Crystal & Symmetry & System & Theory & Remark & Result \\
\hline
Na3BiO(OH)4·2H2O & P-1, triclinic & holes & r2SCAN with spin–orbit coupling & The holes are so heavy that they may hop rather than move in bands, which the calculation assumes & Seebeck coefficient at 900 K (doping 1e+18 per cm³) 833 μV/K; Seebeck coefficient at 900 K (doping 1e+19 per cm³) 634 μV/K; Seebeck coefficient at 900 K (doping 1e+20 per cm³) 436 μV/K; Seebeck coefficient at 900 K (doping 1e+21 per cm³) 235 μV/K \\
intermetallic ScMg & Pmmn & - & r2SCAN meta-GGA & - & Curie Weiss temperature 48 K \\
intermetallic Ti$_2$MoAu & P4/mmm & neutral point defect V$_{\mathrm{Au}}$, 32-atom cell, from the pure elements & r2SCAN meta-GGA & - & defect formation energy 2.3 eV \\
La$_3$Si$_4$ (lanthanum silicide) & Cmcm & - & r2SCAN meta-GGA & - & mean Bader basin volume (La) 23.5 Å³; mean Bader basin volume (Si) 24.7 Å³ \\
NaReCl$_6$ (sodium rhenium chloride) & C2/m & - & r2SCAN+rVV10 shifted to the HSE06 gap & - & refractive index at long wavelengths 2.59; electronic permittivity 6.71; refractive index at 589 nm 2.04; birefringence at long wavelengths 0.936; birefringence at 589 nm 0.722; onset of direct absorption at 1 per μm 1.09 eV \\
Fr$_3$P$_2$Cl$_9$ & P$\bar{3}$m1 & - & r2SCAN+rVV10 & - & energy above hull 0.0 meV/atom; density 4.16 g/cm³; formation energy with spin-orbit coupling -1.483 eV/atom \\
BaPt$_4$As$_6$ (barium platinum arsenide) & C2/c & - & HSE06 with spin–orbit coupling & - & undoped Seebeck coefficient (900 K) -84 μV/K \\
LiLaCe2N4 & Cmcm & - & r2SCAN meta-GGA & - & quadrupole coupling size (La) 44.7 MHz; highest NQR line (La) 9.50 MHz; field gradient Vzz (Ce) 11.8 ×10²¹ V/m²; field gradient's asymmetry (Ce) 0.36 \\
MgHg$_4$S$_3$Te$_2$ & I$\bar{4}$m2 & - & r2SCANh & - & calculated smallest direct gap 0.647 eV \\
GeAs2Se5 & P4/mmm & - & r2SCAN+rVV10 & - & calculated band gap 0.0 eV \\
MgO$_6$Ra$_2$U & Fm$\bar{3}$m & - & r2SCAN shifted to the HSE06 gap with spin–orbit coupling & - & onset of direct absorption at 10 per μm 4.94 eV; direct absorption at 589 nm 0.00 per μm; efficiency of an ideal solar cell 0.5 μm thick by direct absorption 0.5 % \\
FeCo2 & I4/mmm & - & r2SCAN with spin–orbit coupling & - & magnetic anisotropy constant -0.81 MJ/m³; magnetic anisotropy energy -0.057 meV per magnetic atom; spin magnetisation 2.26 T \\
ordered Cd$_{0.25}$Zn$_{0.75}$Te & P$\bar{4}$m2 & -0.8% biaxial strain in the (001) plane & r2SCAN meta-GGA & - & static permittivity 11 \\
MgGeN2 & P3m1 & -3% uniaxial strain along [0001] & r2SCAN meta-GGA & - & volume 12 Å³ per atom \\
InAl$_3$P$_2$As$_2$ & P$\bar{4}$m2 & +1% uniaxial strain along [110] & r2SCAN meta-GGA & - & lowest optical phonon at the zone centre (negative if imaginary) 64.44 cm⁻¹; mean lattice thermal conductivity at 300 K 21.60 W/(m K); lattice thermal conductivity across the c axis at 300 K 25.94 W/(m K); lattice thermal conductivity along the c axis at 300 K 12.93 W/(m K); mean lattice thermal conductivity at 300 K with a single isotope of each element 21.63 W/(m K) \\
heazlewoodite (nickel subsulphide) & - & - & r2SCAN meta-GGA & - & elastic constant (C11) 233 GPa; elastic constant (C12) 120 GPa; elastic constant (C13) 78.5 GPa; elastic constant (C33) 233 GPa; elastic constant (C44) 59.1 GPa; elastic constant (C14) 4.3 GPa \\
intermetallic LiPt$_2$CdGa$_2$ & P$\bar{3}$m1 & - & r2SCAN meta-GGA & - & permittivity at 633 nm (ε1) -18; permittivity at 633 nm (ε2) 13 \\
RePtS$_3$Se & P3m1 & on the lattice of TaPtS3Se & r2SCAN+rVV10 & - & calculated band gap 0.0 eV \\
Cs3InAs2 & Ibam & - & r2SCAN+rVV10 & - & electron mass (along a) 0.20 m_e; electron mass (along c) 0.23 m_e; electron mass (along b) 0.24 m_e \\
CaC$_2$S$_2$O$_6$F$_6$ (calcium trifluoromethanesulfonate) & R$\bar{3}$ & - & r2SCAN+rVV10 & - & elastic constant (C15) 1.3 GPa \\
ThCr$_2$Si$_2$C & P4/mmm & - & DFT (PBEsol) & - & volume 14 Å³ per atom \\
La$_2$Mg$_2$Rh$_4$B (lanthanum magnesium rhodium boride) & I4/mmm & - & r2SCAN meta-GGA & - & volume 18 Å³ per atom \\
HfV3S3Se5 & P3m1 & on the lattice of HfSn3S3Se5 & DFT-LDA & - & density of states within about 0.4 eV of the Fermi level 0.843 states/eV per atom; spin polarisation near the Fermi level 77.12 %; largest spin moment on one atom 1.435 μB \\
TiVSn$_2$O$_8$ (titanium vanadium tin oxide) & Immm & - & AM05 & doubtful: the gap is so narrow that the bands may be crossed or inverted & calculated band gap 0.1 eV \\
intermetallic ScPtAl$_2$ & P4/mmm & - & r2SCAN meta-GGA & the magnetic order is undecided & net moment 0.0 μB per atom \\
Al4GaAs5 & I-4 & - & MGGAC & - & hole mass (harmonic mean over directions) 0.308 m_e \\
Co$_2$AlB$_2$ (cobalt aluminum boride) & Cmmm & - & r2SCAN meta-GGA & - & unscreened plasma energy of free electrons 3.69 eV; sunlight absorbed by an opaque piece 50 %; daylight through a 10 nm film 39 %; mean interband ε2 from 800 to 2500 nm 26 \\
C$_{16}$H$_{40}$CuN$_{14}$ & I4/m & - & r2SCAN+rVV10 & - & shear modulus 2.5 GPa; Young's modulus 6.9 GPa; Poisson ratio 0.40; density 1.33 g/cm³; hydrostatic bulk modulus 11.7 GPa; universal anisotropy index 1.9 \\
Th(C2O4)2·4H2O & C2/c & - & r2SCAN+rVV10 & - & energy of formation -1.5 eV per atom \\
BaSiP$_2$ & I$\bar{4}$2d & - & r2SCAN+rVV10 and r2SCAN & - & electron Frohlich coupling 0.634; electron polaron binding 20 meV; electron polaron mass 0.49 m_e; hole Frohlich coupling 0.704; hole polaron binding 22 meV; hole polaron mass 0.64 m_e \\
Zr$_2$BeAs (zirconium beryllium arsenide) & P2$_1$/m & - & r2SCAN meta-GGA & - & unscreened plasma energy of free electrons 3.76 eV; least unscreened plasma energy over polarisations 2.67 eV; lowest plasmon 18.41 eV; sunlight absorbed by an opaque piece 50 %; daylight through a 10 nm film 29 %; width of hyperbolic range 0.00 eV \\
NiCoO$_3$ (nickel cobalt oxide) & P$\bar{1}$ & - & r2SCAN+U & - & elastic constant (C44) 111 GPa; elastic constant (C55) 111 GPa; elastic constant (C66) 116 GPa; elastic constant (C14) 5.5 GPa; elastic constant (C15) 1.5 GPa; elastic constant (C16) -7.5 GPa \\